Simulation summary

compound	theory	remark	DC dielectric constant
amorphous Ta25.3Ti2.4Ga1.8O70.6	r²SCAN	a learned potential made the glass	17.663